## VNi₃ [Cmcm]
DFT (r2SCAN) results
net moment: 0.00 μB/formula unit